Simulation summary

Task: estimate the DFT (r2SCAN) result for Y2PdCuGa4 [Amm2].
Answer: modulus of rigidity (G) 60.7 GPa, Young's modulus (Y) 152 GPa, ν 0.25, ρ 7.26 g cm⁻³, modulus of hydrostatic compression 101 GPa and elastic anisotropy (universal index) 0.34

Task: estimate the r2SCAN+rVV10 result for Ca2BiF [P21/c] (at 300 K).
Answer: frequency at 50% cumulative lattice thermal conductivity for 100 nm grains 41 cm⁻¹ and frequency at 90% cumulative lattice thermal conductivity for 100 nm grains 203 cm⁻¹

Task: estimate the r2SCAN+rVV10 result for (XeF2)(N2O4) [P-1].
Answer: 2p orbital population per F atom (occupied states) 5.5 and F 2p-band center vs. VBM (occupied states) -3.06 eV

Task: estimate the DFT (r2SCAN) result for CoSn2 [I4/mcm].
Answer: formation energy from the elements 0.11 eV per atom

Task: estimate the r2SCAN+rVV10 result for MgIBr [P21/m].
Answer: conduction-band effective mass normal to the (001) plane 0.28 mₑ, electron effective mass along b 0.28 mₑ and electron effective mass along the a axis 0.38 mₑ

Q: What does r2SCAN+U give for V2WO8 [Cm]?
A: The calculated Eg (direct) is 2.11 eV.

Task: estimate the DFT (r2SCAN) result for SrCu5Au7 [Imm2].
Answer: electronic density of states at the Fermi level N(EF) 0.26 per eV per atom

Task: estimate the DFT (r2SCAN) result for BaPd5Sn3 [Cmcm].
Answer: formation energy from the elements -0.64 eV per atom

Q: What does r2SCAN+rVV10 give for AuF2 [Immm]?
A: The density-of-states mass of conduction electrons is 5.0 mₑ, the CB effective density of states at 300 K is 2.8e+20 per cm³, the energy separation to the next conduction band of the same spin is 2.67 eV, the effective hole mass is 4.3 mₑ, the valence-band density-of-states effective mass is 8.6 mₑ and the Nv at 300 K is 6.4e+20 per cm³.

Q: What does DFT (r2SCAN) give for Ca4AgZn3 [R-3m]?
A: The optical absorption per unit volume of a small spherical particle in water between 400 and 700 nm is 37 μm²/μm³ and the optical absorption per unit volume of a small spherical particle in water between 700 and 1350 nm is 4.7 μm²/μm³.

Q: What does vdW-DF2 give for BePb3S4 [P-43m]?
A: The calculated energy gap is 0.00 eV.

Q: What does Boltzmann equation in r2SCAN give for AgGa2Ge2As5 [C2] (temperature: 300, grain: 50)?
A: The mean fractional phonon linewidth at T = 300 K from r²SCAN Boltzmann transport calculations is 0.92 % and the r2SCAN BTE coherent share of κ_lat at 300 K is 1.41 %.

Q: What does DFT (r2SCAN) give for TlInF6 [P-31c]?
A: The energy above hull (E_hull) is 24 meV atom⁻¹, the cohesive energy (E_coh) is 3.60 eV per atom, the ρ is 6.01 g cm⁻³ and the ΔEf with SOC is -2.363 eV per atom.

Task: estimate the DFT (r2SCAN) result for RuMo4Ni [P3m1] (at 10 GPa).
Answer: DOS within ~0.2 eV of EF 0.859 states/eV per atom

Task: estimate the r2SCAN with spin–orbit coupling result for MgTiI4 [P2/m].
Answer: μ_orb of Ti (spins ∥ b) -0.013 μB

Q: What does r2SCAN+rVV10 give for CuIn3P2S2 [P-4m2]?
A: The modulus of rigidity (G) is 29 GPa and the Young's modulus (Y) is 77 GPa.